Simulation summary

We ran PET-OMAD-S (machine-learned potential) on Ga2AsN in P-4m2 and found that its elastic constant C44 is 63.99 GPa, its Poisson's ratio (Hill average) is 0.256, its Vickers hardness (empirical estimate) is 9.136 GPa, its longitudinal speed of sound in a polycrystal is 5.651 km/s, its transverse speed of sound in a polycrystal is 3.237 km/s and its elastic Debye temperature is 421.2 K.
When Sn2(SO4)F2 in C2/c is calculated with r²SCAN+rVV10 (remark: without LO-TO splitting), the highest zone-center phonon frequency is 1192 cm-1.
When CrS$_{6}$Sn$_{2}$Tl in P-31m is calculated with r²SCAN+rVV10, the density is 4.29 g/cm³, the energy above competing phases is 0 meV/atom and the cohesive energy is 3.82 eV/atom.
We ran r2SCAN on Ce1 F2 O1 in P63/mmc, hexagonal and found that its shear modulus is 51 GPa and its Young's modulus is 140 GPa.